Simulation summary

formula; space group; theory; remark; result
Ti₂NbSb₂; Cmc2₁; r2SCAN meta-GGA; -; worst-axis ρ0λ 49.4 ×10⁻¹⁶ Ω m²
YPtGe₂; Immm; r2SCAN+SOC; The undoped crystal's own electrons and holes change the coefficient by 10 μV/K or more up to 10²¹ per cm³ at 300 K, up to 10²¹ at 600 K and up to 10²¹ at 900 K, and the second set's often at heavier doping and lower temperature too. Those values hang on the overlap, and on giving electrons and holes the same relaxation time. HSE06 gives these bands no gap; "300 K conductivity-to-relaxation-time ratio (undoped) 200 ×10¹⁸ per Ω m s; 600 K conductivity-to-relaxation-time ratio (undoped) 200 ×10¹⁸ per Ω m s; 900 K conductivity-to-relaxation-time ratio (undoped) 200 ×10¹⁸ per Ω m s"
amorphous Ge35As5Se60; -; r2SCAN+rVV10; a learned potential made the glass; density 4.31 g/cm3
TiIrRhSn; I-4m2; LDA+SOC; -; calculated energy band gap 0.00 eV